Computed values

MgScNiCu (F-43m), Hf substituting for Sc, 1 in 8 by r2SCAN meta-GGA → lattice constant a 6.256 Å, mean distance from the doped site to its 8 nearest neighbours 2.673 Å, change in volume per atom -0.132 %
Hf3Ta2NbC6 (P-1), point defect B_C (next to 3 Hf, 2 Nb and 1 Ta), site fraction 1/12 by OFR2 (remark: doubtful: it includes the strain energy of another functional's geometry) → substitution energy 0.6 eV
SrNiLiGa (R3m) by HSE06 hybrid DFT → lowest optical phonon at the zone centre (negative if imaginary) 73.55 cm⁻¹
Bi2GeO5 (Cmc21), +1% biaxial strain in the (001) plane by PET-MAD-S 1.6 (machine-learned potential) → energy relative to the unstrained cell 1.503 meV/atom, mean in-plane stress, positive in tension 1.609 GPa
Ba2La2ZnW2O12 (R-3), (0001) slab, Ba termination above 3 O, from the bulk band edges by HSE06 hybrid DFT → surface ionization energy 5.4 eV
Ti5Pd6Al (Immm) by r2SCAN meta-GGA → elastic constant (C44) 87.3 GPa, elastic constant (C55) 42.6 GPa, elastic constant (C66) 76.2 GPa
MnCo2CuN (P4/mmm) by HSE06 hybrid DFT → magnetic moment 1.5 μB/atom
Sc2PuI6 (C2/m) by r2SCAN+rVV10 → energy above hull 9 meV/atom, cohesive energy 3.65 eV/atom, density 5.79 g/cm³, formation energy with spin-orbit coupling -1.297 eV/atom
BaSr2PbF8 (I4/mmm) by r2SCAN meta-GGA → electron effective mass 1.50 m_e
SrPb2MnBr8 (P2/m) by r2SCAN+U+rVV10 → hole mass (at 14° from [101]) 0.56 m_e, hole mass (at 17° from [10−1]) 1.7 m_e, hole mass (along b) 6.1 m_e
ThAsTe (P4/nmm) by r2SCAN+rVV10 → electrons per atom (filled shells, Th 6d) 2.6, electrons per atom (filled shells, Th 5f) 0.6, band centre from the Fermi level (filled shells, Th 5f) -2.33 eV, electrons per atom (filled shells, As 4s) 1.6, band centre from the Fermi level (filled shells, As 4s) -10.85 eV, electrons per atom (filled shells, As 4p) 3.4
Sn5C4O (R-3m) by SevenNet-l3i5 (machine-learned potential) → lowest optical phonon at the zone centre (negative if imaginary) -302.0 cm⁻¹